When CdGa2GeAs4 (I-42m) is calculated with r²SCAN+rVV10, the κ_lat along the a axis at 300 K from the phonon Boltzmann equation in r2SCAN is 12.63 W/(m·K), the lattice thermal cond. κ_latt ∥ b (T = 300 K, r2SCAN, Boltzmann eq.) is 12.63 W/(m·K), the lattice thermal conductivity κL in the c direction at 300 K from the phonon BTE with the r2SCAN functional is 11.73 W/(m·K), the thermal-conductivity-weighted median phonon mean free path at 300 K from r2SCAN BTE calculations is 183.7 nm, the isotope-pure κph at T = 300 K, averaged over directions (BTE, r2SCAN) is 12.54 W/(m·K) and the Γ_4ph/Γ_total of heat-carrying phonons at 300 K (r2SCAN, BTE) is 10.6 %.
We ran HSE06+D3 on mullite-type Bi2Fe4O9 (remark: D3 may have made this false) and found that its calculated bandgap energy is 3.57 eV. As measured, Bi2Fe4O9 (Pbam) has a band gap of 2.1 eV (approximate value).
We ran r2SCAN meta-GGA on Na2Pd2USe4 (No. 12) and found that its plasma energy ħω_p is 0.90 eV, its RMS Fermi velocity is 1.73 ×10⁵ m/s, its figure of merit ρ0λ is 117 ×10⁻¹⁶ Ω m², its plasma frequency along the direction where it is lowest is 0.36 eV, its maximum plasma frequency is 1.35 eV and its ρλ product along the best axis is 57.1 ×10⁻¹⁶ Ω m².
When 1L-phosphorene/1L-antimonene is calculated with r²SCAN+rVV10, the interlayer binding energy is 16.82 meV Å⁻², the interface spacing is 3.504 Å and the interface dipole is 0.14 eV.
We ran r2SCAN meta-GGA on SrHfPt (P4/nmm) and found that its heat of formation is -0.80 eV/atom.
We ran r2SCAN meta-GGA on YSc4In5 (P4/mmm) and found that its minimum Sc–In interatomic distance is 3.13 Å and its shortest Y–Y bond length is 3.26 Å.
We ran HSE06 hybrid DFT on Y2TeH4 (No. 166) and found that its min. optical phonon freq. at Γ (imag. as negative) is 109.3 cm⁻¹.
When LaY2In6 (No. 191) is calculated with r2SCAN meta-GGA, the calculated bandgap energy is 0.00 eV.
We ran r2SCAN meta-GGA on yttrium fluorosulfide (No. 129) and found that its heat of formation is -2.97 eV/atom.
We ran r2SCAN meta-GGA on Ni6Zn5Al (No. 10) and found that its C44 is 96.7 GPa, its C55 is 42.3 GPa, its C66 is 106 GPa, its C15 is -30.9 GPa, its C25 is 29.0 GPa and its C35 is -1.3 GPa.
When C16H32N8O4PtS4 (No. 2) is calculated with r²SCAN+rVV10, the ⟨V_Bader⟩(N) is 12.8 Å³, the ⟨V_Bader⟩(H) is 5.5 Å³, the ⟨V_Bader⟩(Pt) is 20.8 Å³, the ⟨V_Bader⟩(C) is 7.9 Å³, the ⟨V_Bader⟩(O) is 17.6 Å³ and the ⟨V_Bader⟩(S) is 24.3 Å³.
We ran r2SCAN meta-GGA on Eu2TiO5 (No. 62) and found that its me* (DOS) is 10 m_e, its CB effective density of states at 300 K is 8.4e+20 cm^-3, its energy of the next same-spin conduction band above the lowest conduction band is 0.00 eV, its separation between Ec↑ and Ec↓ is 2.73 eV, its effective mass (holes) is 6.0 m_e and its DOS effective mass m*_DOS (holes) is 4.6 m_e.
When ZrFeCo (No. 74) is calculated with r2SCAN meta-GGA, the C44 is 87.6 GPa, the C55 is 68.5 GPa and the C66 is 53.9 GPa.
We ran r2SCAN meta-GGA on LaSnO (No. 129) and found that its B0 is 67 GPa.
When Ba(IO3)2·H2O (No. 15) is calculated with r2SCAN meta-GGA, the heat of formation is -1.11 eV/atom. In experiments on Ba(IO3)2·H2O (C2/c), the formation enthalpy is -316 kcal/mol for Ba(IO3)2(H2O) (298 K).
When Ca2Ir4GeSi3 (P-4m2) is calculated with r2SCAN meta-GGA, the heat of formation is -0.90 eV/atom.
We ran r2SCAN meta-GGA on Y2CuAu (No. 11) and found that its average QTAIM charge of Y is 1.63 e, its average QTAIM charge of Cu is -1.26 e and its average QTAIM charge of Au is -2.00 e.
We ran r²SCAN+rVV10 on C2/m NbAs2(20-1) on Pna21 BiInO3(100) (remark: this method failed a lab check: work of separation) and found that its work of separation is 1.53 J m⁻².
When Zr3In (No. 221) is calculated with r2SCAN meta-GGA, the PDOS(EF) of zirconium 4d orbitals per eV per atom of Zr is 0.78, the PDOS(EF) of indium 5s orbitals per eV per atom of In is 0.013 and the PDOS(EF) of indium 5p orbitals per eV per atom of In is 0.19.
When titanium diselenide (No. 166) is calculated with r²SCAN+rVV10, the average QTAIM charge of Ti is 1.71 e and the average QTAIM charge of Se is -0.86 e.
When Na10O3Cl4 (I4/mmm) is calculated with r2SCAN meta-GGA, the minimum Na–O interatomic distance is 2.22 Å and the minimum Na–Cl interatomic distance is 2.72 Å.
When NbO2F (Cc) is calculated with r2SCAN meta-GGA (remark: signs depend on the cell's orientation), the linear electrooptic coefficient r11 (electronic only) is -3.95 pm/V, the linear electrooptic coefficient r33 (electronic only) is -2.31 pm/V, the linear electrooptic coefficient r51 (electronic only) is -1.63 pm/V, the linear electrooptic coefficient r21 (electronic only) is -1.30 pm/V, the linear electrooptic coefficient r23 (electronic only) is -1.39 pm/V and the linear electrooptic coefficient r53 (electronic only) is -1.72 pm/V.
We ran r2SCAN meta-GGA on Ag6Zn (No. 166) and found that its Vzz(Zn) is -0.19 ×10²¹ V/m², its EFG asymmetry parameter η at the Zn site is 0.00, its Zn quadrupolar coupling magnitude is 0.565 MHz and its highest ν_NQR(Zn) is 0.170 MHz.
When NbV2Fe3 (No. 123) is calculated with r2SCAN meta-GGA, the Nb atomic magnetic moment μ(Nb) is -0.24 μ_B and the V atomic magnetic moment μ(V) is -1.33 μ_B.